Simulation summary

formula & symmetry & system & method & remark & result \\
\hline
KCuPS₄ & I4̄, No. 82 & - & PET-OMat-S (machine-learned potential) & without LO-TO splitting & highest phonon wavenumber at q = 0 (without LO–TO splitting) 482 cm⁻¹ \\
ordered MoSe₀.₅S₁.₅ & P3m1, No. 156 & Se vacancy & r²SCAN+rVV10 with HSE06 band edges & - & (-/0) level relative to the valence band maximum 1.04 eV; (-/0) level's depth below the conduction band minimum 0.13 eV \\
Al5Sb3Te3 & Pmm2 & - & r²SCAN with spin–orbit coupling & The undoped crystal's own electrons and holes change the coefficient by 10 μV/K or more up to 10¹⁸ per cm³ at 900 K, and the second set's often at heavier doping and lower temperature too. Those values hang on the gap, and on giving electrons and holes the same relaxation time. r2SCAN usually makes a gap too narrow. HSE06 gives these bands a gap of 1.43 eV & number density of carriers of each sign without doping at 600 K 1.2e+15 cm⁻³; number density of carriers of each sign without doping at 900 K 1e+17 cm⁻³ \\
Sc2SnSe4 & C2/m & - & r²SCAN+rVV10 & - & principal EFG component V_zz at the Sc site -0.45 ×10²¹ V/m²; η_Q(Sc) 0.61; magnitude of e²qQ/h at the Sc site 2.38 MHz; Sc NQR frequency ν_NQR (highest line) 0.489 MHz; principal EFG component V_zz at the Sn site -3.21 ×10²¹ V/m²; η_Q(Sn) 0.34 \\
CsAgCl₂ & Cmcm, No. 63 & - & r²SCAN+rVV10 & - & centroid of the Cs-projected phonon DOS 56 cm⁻¹; centroid of the Ag-projected phonon DOS 68 cm⁻¹; centroid of the Cl-projected phonon DOS 141 cm⁻¹ \\
AuCu₄Sn₃ & Pmm2, No. 25 & - & MS-B86bl & - & average DOS within approximately ±0.4 eV of the Fermi level 0.390 states/eV per atom \\
Ag₂SiSe₃ & Cc, No. 9 & - & r2SCAN meta-GGA & - & theoretical minimum vertical band gap 1.001 eV \\
LiNiAcF₆ & P312, No. 149 & - & r²SCAN+U & - & modulus of the Ni atomic spin moment with SO coupling 1.75 μ_B; net spin magnetisation including spin-orbit coupling 2.00 μB per formula unit \\
Ti₆Fe₇Al₁₆ & Fm3̄m, No. 225 & - & r2SCAN meta-GGA & - & free-carrier plasma frequency 2.04 eV; RMS Fermi velocity 2.22 ×10⁵ m/s; product of electrical resistivity ρ and carrier mean free path λ 28.5 ×10⁻¹⁶ Ω m²; transport spin polarisation 17 % \\
ScCoCuIn & F4̄3m, No. 216 & neutral In-on-Cu antisite defect, supercell size: 32 atoms, reference: pure elements & DFT (PBEsol) & - & formation energy E_f 0.9 eV \\
ordered RbHg₀.₅Cd₀.₅Br₃ & C2/m, No. 12 & - & r²SCAN+rVV10 & - & formation energy -1.3 eV/atom \\
RbCuCl₃ & C2/c, No. 15 & - & r²SCAN+rVV10 & - & conduction-band effective mass at 17° from the a axis 7.7 mₑ; effective mass of electrons along the crystallographic b axis 21 mₑ; electron effective mass along a direction 17° from the reciprocal axis c* 41 mₑ \\